Formula; Space group; Theory; Polycrystalline P-wave velocity [km/s]; Transverse sound velocity vt of the polycrystalline aggregate [km/s]; Debye temperature ΘD from the average sound velocity [K]
Al1 Cu2 Ga1 Se2 Te2; C2, no. 5; GGA-PBEsol; 4.268; 2.227; 256.7
Ni2 O6 Ti1 Zr1; R3, no. 146; GGA-PBEsol; 7.029; 3.532; 540.2